First-principles data

- BaLaAgTe3 (Cmcm): r²SCAN+rVV10 La-site V$_{zz}$ 2.01 ×10²¹ V/m², asymmetry parameter of the electric field gradient at La 0.44, size of the La NMR quadrupolar coupling C$_{Q}$ 10.0 MHz, highest ν$_{NQR}$(La) 2.10 MHz
- Zn$_{3}$Hg$_{3}$Se$_{5}$Te (No. 156): r2SCAN meta-GGA volume per atom 27 A^3/atom
- D03 Ta3W (Fm-3m): DFT-LDA near-Fermi-level density of states (DOS, window half-width ≈ 0.2 eV) 0.986 states/eV per atom, average band velocity magnitude at E$_{F}$ 6.613 10⁵ m/s
- Mn$_{4}$SiB$_{2}$ (No. 12): r2SCAN meta-GGA (remark: the magnetic order is undecided) magnetic moment 0.6 μ_B/atom
- MgV$_{2}$B$_{6}$(30$\bar{3}$4) slab (No. 194): DFT (PBEsol) surface formation energy 3.1 J/m2
- HgBiSb (No. 11): r²SCAN+rVV10 ε$_{2}$ at 3 eV excluding the intraband (Drude) term 26, ε$_{2}$ at 5 eV excluding the intraband (Drude) term 6.4
- Ti$_{4}$MoC$_{4}$(0 0 1) slab (No. 87), slab: large: learned potential, on a structure that it relaxed and DFT didn't MLIP adsorption energy of F (MLIP-relaxed structure, no DFT relaxation) -1.503 eV
- LiBiH$_{6}$ (No. 149): PET-MAD-S 1.6 (machine-learned potential) bulk modulus B 20 GPa
- Au$_{8}$Li (No. 139), with the lattice vectors of Pt$_{8}$Li: HISS near-Fermi-level density of states (DOS, window half-width ≈ 0.2 eV) 0.190 states/eV per atom
- Ho$_{6}$CoBi$_{2}$ (No. 189): r²SCAN+rVV10 magnitude of the Co spin magnetic moment with spin-orbit coupling, excluding 4f moments 1.11 Bohr magnetons, total spin moment without the 4f contribution (with SOC) 3.21 μB per formula unit
- KNaNb$_{2}$O$_{6}$ (No. 6), biaxially strained by -0.75% in the (001) plane: DD-PBE0 computed minimum direct energy gap 4.465 eV
- Ca$_{2}$Ta$_{2}$O$_{7}$ (No. 12), T = 600 K: r2SCAN meta-GGA median free path of the heat carriers 16 nm, thermal-conductivity-weighted median phonon group velocity 2.7 km s⁻¹, thermal-conductivity-weighted median phonon lifetime 5.9 ps